YPd6In [P4/mmm] by GGA-PBE -> unit cell volume 137.0 Å³, number of atoms in the cell 8
SnS2 [Fd-3m] by MACE-MPA-0+D3(BJ) (machine-learned potential) -> cell volume V 1091 Å³, number of formula units Z 16
CoNiInSb [P21] by r2SCAN+rVV10 -> unit-cell volume (Z = 2) 124.1 Å³
NaMnAs [P4/nmm, No. 129] by GGA-PBEsol -> unit cell volume (Z = 2) 114.1 Å³, volume per atom 19.02 Å³
Si3C2Ge [I-4m2] by GGA-PBEsol -> cell volume (12 atoms) 157.4 Å³
Hf4Ta2O13 [C2, No. 5] by HSE06 -> unit-cell volume (76 atoms) 801.0 Å³, volume per atom 10.54 Å³
CsAgCl2 [R-3m] by GGA-PBEsol -> unit-cell volume (hexagonal axes) 565.6 Å³, number of formula units Z 3, volume per atom 47.13 Å³
Nb2RuZn [P4/mmm, No. 123] by r2SCAN+SOC -> unit cell volume (Z = 1) 63.83 Å³, volume per atom 15.96 Å³
Mg3Cu3Bi4 [P-43m, No. 215] by PET-OMAD-S (machine-learned potential) -> cell volume V 262.5 Å³, number of formula units Z 1
BaFeCO2 [P4/mmm, No. 123] by vdW-DF-C09 -> conventional cell volume (Z = 1) 62.13 Å³
YTaO4 [I-4m2, No. 119] by MACE-MPA-0+D3(BJ) (machine-learned potential) -> unit cell volume 179.6 Å³, number of formula units Z 2, volume per atom 14.97 Å³
BaPt2Si [P63/mmc, No. 194] by GGA-PBEsol -> volume of the conventional unit cell (8 atoms) 177.2 Å³
WV3S2Se6 [P3m1, No. 156] by r2SCAN+rVV10 -> volume of the conventional unit cell (12 atoms) 238.9 Å³
Mo3Al2C [P4132] by r²SCAN -> unit cell volume 321.6 Å³, number of formula units Z 4
Na2BaSnS4 [I-42d, No. 122] by r²SCAN -> volume of the unit cell 822.1 Å³, number of formula units Z 4
Zr15OsO32 [P1, No. 1] by r²SCAN -> unit cell volume 565.4 Å³, number of atoms in the cell 48
Ni3IrO5 [C2/m, No. 12] by r2SCAN+U -> conventional cell volume (Z = 4) 369.0 Å³
K2Te [Fm-3m, No. 225] by GGA-PBEsol -> volume of the unit cell (12 atoms) 524.3 Å³, volume per atom 43.69 Å³
MgHfAs2 [R-3m] by PET-OMAD-S (machine-learned potential) -> unit cell volume (hexagonal axes) 241.4 Å³, number of formula units Z 3
Rb2SeCl4IBr [I4mm, No. 107] by GGA-PBEsol -> unit cell volume (Z = 2) 551.8 Å³
CaCdO2 [Pmma, No. 51] by HSE06 -> unit cell volume (8 atoms) 126.3 Å³, volume per atom 15.79 Å³
Sr4FeO5 [Pmmm, No. 47] by r2SCAN+rVV10 -> cell volume V (Z = 2) 314.6 Å³, volume per atom 15.73 Å³
PbSn3O8 [Cmmm] by GGA-PBE -> volume of the conventional unit cell (24 atoms) 314.3 Å³
BaAu5 [P6/mmm, No. 191] by PET-OMAD-S (machine-learned potential) -> unit cell volume (6 atoms) 128.3 Å³
CoNbO4 [I41md, No. 109] by r2SCAN+U -> unit cell volume 246.5 Å³, number of atoms in the cell 24
NaAgCuF5 [P-1] by r2SCAN+U -> conventional cell volume 211.4 Å³, number of formula units Z 2
SrSiF6 [R-3] by GGA-PBEsol -> volume of the unit cell (hexagonal axes, Z = 3) 361.8 Å³
MnTaMoIr [P42/mmc, No. 131] by PET-OMat-S (machine-learned potential) -> unit cell volume 122.8 Å³, number of atoms in the cell 8
WZnSi2 [I-4m2, No. 119] by r²SCAN -> conventional cell volume (Z = 2) 110.7 Å³, volume per atom 13.84 Å³
SrFeIrP2 [I-4m2] by MACE-MPA-0 (machine-learned potential) -> unit cell volume 179.1 Å³, number of atoms in the cell 10, volume per atom 17.91 Å³
CaNi2Ge2 [I4/mmm, No. 139] by GGA-PBEsol -> unit cell volume (Z = 2) 161.0 Å³, volume per atom 16.10 Å³
HfTa4NbC6 [P3m1, No. 156] by GGA-PBEsol -> volume of the conventional unit cell (Z = 1) 133.7 Å³